With r2SCAN+U, we obtain for CsMnF4·2H2O in C2/c a heat capacity at 50 K and constant volume of 55 J/(mol K), a heat capacity at 100 K and constant volume of 103 J/(mol K), a heat capacity at 200 K and constant volume of 162 J/(mol K), a heat capacity at 298 K and constant volume of 194 J/(mol K), a heat capacity at 600 K and constant volume of 238 J/(mol K) and a heat capacity at 1000 K and constant volume of 259 J/(mol K).
With r2SCAN+rVV10, we obtain for monoclinic Ag₂HgGeTe₃S in Cm, monoclinic a heat capacity at 50 K and constant volume of 101.6 J/(mol K), a heat capacity at 100 K and constant volume of 152.8 J/(mol K), a heat capacity at 200 K and constant volume of 184.0 J/(mol K), a heat capacity at 298 K and constant volume of 192.0 J/(mol K), a heat capacity at 600 K and constant volume of 197.6 J/(mol K) and a heat capacity at 1000 K and constant volume of 199.2 J/(mol K).
Calculations on monoclinic Sc₂Se₃ in C2/m, monoclinic with r2SCAN yield a heat capacity at 50 K and constant volume of 35.0 J/(mol K), a heat capacity at 100 K and constant volume of 80.0 J/(mol K), a heat capacity at 200 K and constant volume of 110.0 J/(mol K), a heat capacity at 298 K and constant volume of 117.5 J/(mol K), a heat capacity at 600 K and constant volume of 123.0 J/(mol K) and a heat capacity at 1000 K and constant volume of 124.0 J/(mol K).
With r2SCAN+U, we obtain for rhombohedral NiFeO₃ in R3, rhombohedral a heat capacity at 50 K and constant volume of 7.0 J/(mol K), a heat capacity at 100 K and constant volume of 30.5 J/(mol K), a heat capacity at 200 K and constant volume of 73.0 J/(mol K), a heat capacity at 298 K and constant volume of 95.0 J/(mol K), a heat capacity at 600 K and constant volume of 116.0 J/(mol K) and a heat capacity at 1000 K and constant volume of 121.5 J/(mol K).
Calculations on rhombohedral Ca₃LaRhO₆ in R3̄c, rhombohedral with r2SCAN yield a heat capacity at 50 K and constant volume of 35 J/(mol K), a heat capacity at 100 K and constant volume of 103 J/(mol K), a heat capacity at 200 K and constant volume of 190 J/(mol K), a heat capacity at 298 K and constant volume of 228 J/(mol K), a heat capacity at 600 K and constant volume of 261 J/(mol K) and a heat capacity at 1000 K and constant volume of 270 J/(mol K).
Calculations on WCoP2 in P63/mmc with r2SCAN yield a heat capacity at 50 K and constant volume of 13.6 J/(mol K), a heat capacity at 100 K and constant volume of 40.0 J/(mol K), a heat capacity at 200 K and constant volume of 73.2 J/(mol K), a heat capacity at 298 K and constant volume of 86.0 J/(mol K), a heat capacity at 600 K and constant volume of 96.0 J/(mol K) and a heat capacity at 1000 K and constant volume of 98.4 J/(mol K).
Calculations on rhombohedral Ti₂AlC in R3m, rhombohedral with r2SCAN yield a heat capacity at 50 K and constant volume of 6.0 J/(mol K), a heat capacity at 100 K and constant volume of 29.2 J/(mol K), a heat capacity at 200 K and constant volume of 62.0 J/(mol K), a heat capacity at 298 K and constant volume of 77.6 J/(mol K), a heat capacity at 600 K and constant volume of 92.8 J/(mol K) and a heat capacity at 1000 K and constant volume of 97.2 J/(mol K). In the lab, Ti2AlC (P63/mmc) shows a heat capacity of 78 J/(mol K) (ceramic, 298 K).
With r2SCAN, we obtain for CaCu5-type YFe5 in P6/mmm a heat capacity at 50 K and constant volume of 35.4 J/(mol K), a heat capacity at 100 K and constant volume of 90.0 J/(mol K), a heat capacity at 200 K and constant volume of 129.6 J/(mol K), a heat capacity at 298 K and constant volume of 139.8 J/(mol K), a heat capacity at 600 K and constant volume of 147.0 J/(mol K) and a heat capacity at 1000 K and constant volume of 148.8 J/(mol K).
Calculations on rhombohedral CsICl₂ in R3̄m, rhombohedral with r2SCAN+rVV10 yield a heat capacity at 50 K and constant volume of 56.8 J/(mol K), a heat capacity at 100 K and constant volume of 80.4 J/(mol K), a heat capacity at 200 K and constant volume of 93.6 J/(mol K), a heat capacity at 298 K and constant volume of 96.8 J/(mol K), a heat capacity at 600 K and constant volume of 98.8 J/(mol K) and a heat capacity at 1000 K and constant volume of 99.6 J/(mol K).
With r2SCAN, we obtain for monoclinic LiIO₄ in P2₁/c, monoclinic a heat capacity at 50 K and constant volume of 27.6 J/(mol K), a heat capacity at 100 K and constant volume of 57.0 J/(mol K), a heat capacity at 200 K and constant volume of 93.6 J/(mol K), a heat capacity at 298 K and constant volume of 112.8 J/(mol K), a heat capacity at 600 K and constant volume of 136.8 J/(mol K) and a heat capacity at 1000 K and constant volume of 144.6 J/(mol K).
Calculations on hexagonal Zr₅ZnSb₃ in P6₃/mcm, hexagonal with r2SCAN yield a heat capacity at 50 K and constant volume of 64.8 J/(mol K), a heat capacity at 100 K and constant volume of 150.3 J/(mol K), a heat capacity at 200 K and constant volume of 201.6 J/(mol K), a heat capacity at 298 K and constant volume of 213.3 J/(mol K), a heat capacity at 600 K and constant volume of 221.4 J/(mol K) and a heat capacity at 1000 K and constant volume of 223.2 J/(mol K).
Calculations on alpha-PbO2-type GeO₂ in Pbcn, orthorhombic with r2SCAN yield a heat capacity at 50 K and constant volume of 2.7 J/(mol K), a heat capacity at 100 K and constant volume of 13.2 J/(mol K), a heat capacity at 200 K and constant volume of 35.7 J/(mol K), a heat capacity at 298 K and constant volume of 50.4 J/(mol K), a heat capacity at 600 K and constant volume of 66.9 J/(mol K) and a heat capacity at 1000 K and constant volume of 71.7 J/(mol K). Experimentally, GeO2 (phase not stated) has a heat capacity of 52.1 J/(mol K) (298 K).
Calculations on orthorhombic ZnGaCrO₄ in Imma, orthorhombic with r2SCAN+U yield a heat capacity at 50 K and constant volume of 11.9 J/(mol K), a heat capacity at 100 K and constant volume of 42.0 J/(mol K), a heat capacity at 200 K and constant volume of 97.3 J/(mol K), a heat capacity at 298 K and constant volume of 128.8 J/(mol K), a heat capacity at 600 K and constant volume of 161.0 J/(mol K) and a heat capacity at 1000 K and constant volume of 169.4 J/(mol K).
With r2SCAN, we obtain for trigonal La₆Cu₆O₁₇ in P312, trigonal a heat capacity at 50 K and constant volume of 110 J/(mol K), a heat capacity at 100 K and constant volume of 276 J/(mol K), a heat capacity at 200 K and constant volume of 490 J/(mol K), a heat capacity at 298 K and constant volume of 592 J/(mol K), a heat capacity at 600 K and constant volume of 684 J/(mol K) and a heat capacity at 1000 K and constant volume of 708 J/(mol K).
With r2SCAN, we obtain for monoclinic KCr₅S₈ in C2/m, monoclinic a heat capacity at 50 K and constant volume of 53 J/(mol K), a heat capacity at 100 K and constant volume of 153 J/(mol K), a heat capacity at 200 K and constant volume of 269 J/(mol K), a heat capacity at 298 K and constant volume of 309 J/(mol K), a heat capacity at 600 K and constant volume of 339 J/(mol K) and a heat capacity at 1000 K and constant volume of 346 J/(mol K).
Calculations on LiSrPO4 in P61 with r2SCAN yield a heat capacity at 50 K and constant volume of 21.0 J/(mol K), a heat capacity at 100 K and constant volume of 51.8 J/(mol K), a heat capacity at 200 K and constant volume of 93.1 J/(mol K), a heat capacity at 298 K and constant volume of 118.3 J/(mol K), a heat capacity at 600 K and constant volume of 153.3 J/(mol K) and a heat capacity at 1000 K and constant volume of 165.9 J/(mol K).